| Crystal | Space group | System | Theory | Conduction-band deformation potential [eV] |
|---|---|---|---|---|
| tetragonal BeCu₂GeSe₄ | I-4, #82 | temperature: 600, bands: hse06, carriers: electrons, doping: 19 | strained cells' levels (r2SCAN, without spin-orbit coupling) | 4.5 |
| monoclinic Al₂In₂GeTe₄ | C2, #5 | temperature: 600, bands: hse06, carriers: electrons, doping: 19 | strained cells' levels (r2SCAN, without spin-orbit coupling) | 2.6 |
| tetragonal PbZn₂SiAs₄ | I-4, #82 | - | strained cells' levels (r2SCAN, without spin-orbit coupling) | 3.8 |